Simulation summary

HfNi2Ti3 (space group No. 63) | r²SCAN | mean Bader charge (Hf): 0.55 e | mean Bader charge (Ti): 0.87 e | mean Bader charge (Ni): -1.59 e
MgAg12Al3 (space group P4/mmm) | r²SCAN | mean Bader charge (Mg): 1.57 e | mean Bader charge (Ag): -0.38 e | mean Bader charge (Al): 1.00 e
Cu4Ge2Y (space group No. 65) | r²SCAN | mean Bader charge (Y): 1.71 e | mean Bader charge (Cu): -0.11 e | mean Bader charge (Ge): -0.63 e
Al5Ba5Si (space group No. 187) | r²SCAN | mean Bader charge (Ba): 1.07 e | mean Bader charge (Al): -0.65 e | mean Bader charge (Si): -2.13 e
C7H5CuN3O2 (space group No. 62) | r²SCAN+rVV10 | mean Bader charge (Cu): 1.17 e | mean Bader charge (C): 0.21 e | mean Bader charge (O): -1.23 e | mean Bader charge (N): -0.19 e | mean Bader charge (H): 0.08 e
Au2In3La2 (space group No. 12) | r²SCAN | mean Bader charge (La): 1.47 e | mean Bader charge (Au): -1.30 e | mean Bader charge (In): -0.11 e
Al2Cu9Zr3 (space group No. 71) | r²SCAN | mean Bader charge (Zr): 1.61 e | mean Bader charge (Cu): -0.84 e | mean Bader charge (Al): 1.34 e
Rh5UZn2 (space group No. 139) | r²SCAN | mean Bader charge (U): 1.47 e | mean Bader charge (Rh): -0.46 e | mean Bader charge (Zn): 0.41 e
CuK5O2Se (space group No. 123) | r²SCAN+rVV10 | mean Bader charge (K): 0.78 e | mean Bader charge (Cu): 0.28 e | mean Bader charge (O): -1.34 e | mean Bader charge (Se): -1.53 e
CuF6Fr3 (space group No. 2) | r²SCAN | mean Bader charge (Fr): 0.94 e | mean Bader charge (Cu): 1.74 e | mean Bader charge (F): -0.76 e
Y3Al4Si6 (space group P-3m1) | r²SCAN | mean Bader charge (Y): 1.62 e | mean Bader charge (Al): 1.86 e | mean Bader charge (Si): -2.05 e
cubic InSc3 | r²SCAN | mean Bader charge (In): -2.43 e
Sc5Ru6Si (space group Immm) | r²SCAN | mean Bader charge (Sc): 1.48 e | mean Bader charge (Ru): -1.25 e | mean Bader charge (Si): 0.11 e
Hf5Fe4Ag (space group P4/mmm) | r²SCAN | mean Bader charge (Hf): 1.26 e | mean Bader charge (Fe): -1.32 e | mean Bader charge (Ag): -1.06 e
AgCaMg2 (space group No. 129) | r²SCAN | mean Bader charge (Ca): 1.34 e | mean Bader charge (Mg): 0.67 e | mean Bader charge (Ag): -2.68 e
Zn2Fe(PO4)2·4H2O (space group P21/c) | r²SCAN+U | mean Bader charge (Zn): 1.41 e | mean Bader charge (Fe): 1.57 e | mean Bader charge (H): 0.63 e | mean Bader charge (P): 3.88 e | mean Bader charge (O): -1.44 e
Br7CsHg3 (space group No. 12) | r²SCAN+rVV10 | mean Bader charge (Cs): 0.85 e | mean Bader charge (Hg): 0.72 e | mean Bader charge (Br): -0.43 e
CrO4RbSn (space group No. 6) | r²SCAN+U | mean Bader charge (Rb): 0.87 e | mean Bader charge (Cr): 1.84 e | mean Bader charge (Sn): 2.49 e | mean Bader charge (O): -1.30 e
Ag2Al2Bi2Cl8S3 (space group No. 190) | r²SCAN+rVV10 | mean Bader charge (Ag): 0.48 e | mean Bader charge (Bi): 1.44 e | mean Bader charge (Al): 2.46 e | mean Bader charge (S): -0.76 e | mean Bader charge (Cl): -0.81 e
MoTe8W3 (space group No. 187) | r²SCAN+rVV10 | mean Bader charge (W): 0.73 e | mean Bader charge (Mo): 0.68 e | mean Bader charge (Te): -0.36 e
CeSe4Cl6 (space group P-1) | r²SCAN+rVV10 | mean Bader charge (Ce): 2.20 e | mean Bader charge (Se): 0.34 e | mean Bader charge (Cl): -0.59 e
Sr8PdGe2 (space group C2/m) | r²SCAN | mean Bader charge (Sr): 1.03 e | mean Bader charge (Pd): -3.07 e | mean Bader charge (Ge): -2.57 e
NiPtY (space group No. 74) | r²SCAN | mean Bader charge (Y): 1.65 e | mean Bader charge (Ni): -0.33 e | mean Bader charge (Pt): -1.31 e
F6KTiTl (space group No. 149) | r²SCAN | mean Bader charge (K): 0.91 e | mean Bader charge (Tl): 0.93 e | mean Bader charge (Ti): 2.54 e | mean Bader charge (F): -0.73 e
C2H3CuN4 (space group No. 14) | r²SCAN+rVV10 | mean Bader charge (Cu): 0.67 e | mean Bader charge (C): 1.31 e | mean Bader charge (N): -1.06 e | mean Bader charge (H): 0.32 e
pyrochlore cadmium pyroniobate | r²SCAN | mean Bader charge (Cd): 1.37 e | mean Bader charge (Nb): 2.93 e | mean Bader charge (O): -1.23 e
AgCu2Y6 (space group No. 71) | r²SCAN | mean Bader charge (Y): 1.06 e | mean Bader charge (Cu): -1.93 e | mean Bader charge (Ag): -2.51 e
Cd3Na2O10Si3 (space group No. 15) | r²SCAN | mean Bader charge (Na): 0.88 e | mean Bader charge (Cd): 1.37 e | mean Bader charge (Si): 3.30 e | mean Bader charge (O): -1.58 e
Cu3NaO12Ru4 (space group No. 204) | r²SCAN+U | mean Bader charge (Na): 0.90 e | mean Bader charge (Cu): 1.22 e | mean Bader charge (Ru): 1.92 e | mean Bader charge (O): -1.02 e
B2Fe4Zr (space group No. 136) | r²SCAN | mean Bader charge (Zr): 1.66 e | mean Bader charge (Fe): 0.07 e | mean Bader charge (B): -0.97 e
monoclinic H6O6Te | r²SCAN+rVV10 | mean Bader charge (H): 0.66 e | mean Bader charge (Te): 3.52 e | mean Bader charge (O): -1.24 e
Fe4Ir3Rh2 (space group No. 12) | r²SCAN | mean Bader charge (Fe): 0.70 e | mean Bader charge (Rh): -0.37 e | mean Bader charge (Ir): -0.68 e